DFT results

According to derived from HSE06, and from the study of self-trapping (r2SCAN, with the carrier's self-interaction removed), with any spin-orbit correction, Dy$_3$SbO$_6$ (space group I2$_1$3) (remark: 4f levels left out) has a calculated band gap (including any spin-orbit correction) minus the self-trapped hole level depth of 1.46 eV.